{"compound": "a-Zr0.5Pb0.25Ti0.25Ox", "method": "r2SCAN+rVV10", "remark": "a learned potential made the glass; this method failed its lab check; its conductivities tend to be low", "thermal conductivity (Allen-Feldman, 300 K) [W m⁻¹ K⁻¹]": 0.764, "thermal diffusivity at 300 K [mm²/s]": 0.336}
{"compound": "amorphous scandium-oxygen (40 at.% Sc and 60 at.% O)", "method": "r2SCAN+rVV10", "remark": "a learned potential made the glass; this method failed its lab check; its conductivities tend to be low", "thermal conductivity (Allen-Feldman, 300 K) [W m⁻¹ K⁻¹]": 1.32, "thermal diffusivity at 300 K [mm²/s]": 0.507}